{"formula": "Co2Cu", "sg": "I4/mcm, tetragonal", "xc": "DFT-PBEsol", "remark": "another spin order may be lower", "total magnetic moment [μB/formula unit]": 3.37}
{"formula": "Li10CoSn3O12", "sg": "C2, monoclinic", "xc": "DFT-r2SCAN", "remark": "another spin order may be lower", "total spin moment [μB/formula unit]": 2.99}
{"formula": "Cs2SrOsO6", "sg": "Fm-3m, cubic", "xc": "DFT-PBE", "magnetic moment [μB/formula unit]": 0.00}
{"formula": "CsCuTcBr6", "sg": "P312, trigonal", "xc": "r²SCAN+rVV10", "magnetic moment [μB/formula unit]": 0.00}
{"formula": "Ba2OsAlO6", "sg": "Fm-3m", "xc": "TPSS", "remark": "not the ground state", "magnetic moment per formula unit [μB]": 2.99}
{"formula": "SRO", "sg": "P63/mmc, hexagonal", "xc": "rMS-RPBEl", "remark": "other calculations of this phase find no net moment", "magnetic moment [μB/formula unit]": 1.04}
{"formula": "Ni8AgAu", "sg": "P2/m, monoclinic", "xc": "HSEsol", "remark": "doubtful: the cell isn't fully relaxed; another spin order may be lower", "total magnetic moment [μB/formula unit]": 6.91}
{"formula": "Ti5Zn3", "sg": "P4/mmm, tetragonal", "xc": "DFT-r2SCAN", "magnetic moment per formula unit [μB]": 0.68}
{"formula": "La2GeAs", "sg": "Cmcm, orthorhombic", "xc": "DFT-r2SCAN", "M_tot [μB per formula unit]": 0.00}
{"formula": "CsYCdSe3", "sg": "Cmcm, orthorhombic", "xc": "DFT-PBE", "M_tot [μB per formula unit]": 0.00}
{"formula": "Ru2CoSi", "sg": "F-43m, cubic", "xc": "DFT (LDA)", "remark": "another spin order may be lower", "M_tot [μB per formula unit]": 2.05}
{"formula": "Mn2HfSe4", "sg": "P2/c, monoclinic", "xc": "r²SCAN+rVV10", "magnetic moment [μB/formula unit]": 0.00}
{"formula": "GaAl3N4", "sg": "P63mc", "xc": "DFT-r2SCAN", "total spin moment [μB per formula unit]": 0.00}
{"formula": "BaBi15Ti12O48", "sg": "P1, triclinic", "xc": "DFT-r2SCAN", "net moment [μB/formula unit]": 0.00}
{"formula": "K6LaSb3", "sg": "C2/m, monoclinic", "xc": "r²SCAN+rVV10", "net moment per formula unit [μB]": 0.00}
{"formula": "Cu2GaAlTe4", "sg": "I-4, tetragonal", "xc": "DFT-HSE06", "net magnetisation per formula unit [Bohr magnetons]": 0.00}
{"formula": "AgZnGaS3", "sg": "C2221, orthorhombic", "xc": "DFT-HSE06", "net magnetic moment [μB per formula unit]": 0.00}
{"formula": "silver chromium diselenide", "sg": "R3m, rhombohedral", "xc": "DFT-r2SCAN", "net magnetisation per formula unit [Bohr magnetons]": 0.00}
{"formula": "Hf3Ru3GeSb2", "sg": "P-62m, hexagonal", "xc": "DFT-r2SCAN", "magnetic moment [μB/formula unit]": 0.00}
{"formula": "VPtSe4", "sg": "P-3m1", "xc": "optB88-vdW", "remark": "another spin order may be lower", "total spin moment [μB/formula unit]": 1.24}
{"formula": "TaV2MoO6", "sg": "R3, rhombohedral", "xc": "DFT-r2SCAN", "remark": "other calculations of this phase find no net moment", "magnetic moment [μB per formula unit]": 3.03}
{"formula": "CsHg2VBr8", "sg": "P-1, triclinic", "xc": "r²SCAN+rVV10", "total magnetic moment [μB/formula unit]": 0.00}
{"formula": "CaNi4In6", "sg": "I-42m, tetragonal", "xc": "DFT-r2SCAN", "total magnetic moment [μB per formula unit]": 0.00}
{"formula": "C3O3N3Br3", "sg": "Cm, monoclinic", "xc": "r²SCAN+D4", "magnetic moment per formula unit [μB]": 0.00}
{"formula": "Fe2Ir2Rh2Pt3", "sg": "Cm, monoclinic", "xc": "DFT-PBEsol", "remark": "not the ground state", "magnetic moment [μB/formula unit]": 6.10}
{"formula": "Ti3Co2Cu", "sg": "P4/mmm", "xc": "DFT (LDA)", "M_tot [μB per formula unit]": 0.00}
{"formula": "FeSeF7", "sg": "R3m, rhombohedral", "xc": "r²SCAN+U+rVV10", "remark": "the magnetic order is undecided", "M_tot [μB per formula unit]": 1.67}
{"formula": "BaZnGe", "sg": "P63/mmc, hexagonal", "xc": "DFT-r2SCAN", "magnetic moment [μB per formula unit]": 0.00}
{"formula": "YMn2P2", "sg": "I4/mmm, tetragonal", "xc": "DFT-r2SCAN", "remark": "doubtful: it relaxed to a cell whose proportions differ from the given one's by over 8%; other calculations of this phase find no net moment", "magnetic moment [μB per formula unit]": 4.83}
{"formula": "Li3Lu3As4", "sg": "R-3m", "xc": "DFT-r2SCAN", "magnetic moment [μB per formula unit]": 0.00}
{"formula": "Pt3Co2Ni", "sg": "Cmmm, orthorhombic", "xc": "revPBE", "magnetic moment [μB/formula unit]": 5.57}
{"formula": "MnCoSi", "sg": "P-62m, hexagonal", "xc": "DFT-r2SCAN", "net moment per formula unit [μB]": 3.86}